First-principles data

GaAlTe2 (space group P-6m2) / r²SCAN+D4 / magnetic moment per formula unit: 0.00 μB
BaCaGe (space group Pnma) / DFT-PBE / magnetic moment: 0.00 μB per formula unit
CrFeF6 (space group R-3) / hybrid DFT (HSE06) (remark: not the ground state) / total magnetic moment: 8.0 μB per formula unit
Th7Rh3 (space group P63mc) / optB88-vdW / magnetic moment: 0.00 μB/formula unit
Ti3O2N2 (space group Cmmm) / DFT (r2SCAN) / net magnetic moment: 0.00 μB/formula unit
GdMo16O44 (space group R-3) / DFT (r2SCAN) (remark: the magnetic order is undecided) / total spin moment: 8.00 μB/formula unit
LaMg2Ni9 (space group R-3m) / DFT (r2SCAN) / total magnetic moment per formula unit: 3.19 μB
LaPtAuCd2 (space group I4mm) / DFT (r2SCAN) / magnetic moment: 0.00 μB/formula unit